DFT-r2SCAN gives AlC2Nb4Ti (#187) a volume of the unit cell (Z = 1) of 118.9 Å³.

DFT-PBEsol gives KRb3SeTe (#160) a volume of the unit cell (hexagonal axes) of 804.7 Å³ and a number of formula units Z of 3.

r2SCAN+rVV10 predicts that Zn2In2Te5 (C2) has a volume of the unit cell of 581.8 Å³ and a number of atoms in the cell of 18.

DFT-PBEsol predicts that AsIrTe (#14) has a volume of the unit cell of 243.9 Å³ and a number of atoms in the cell of 12.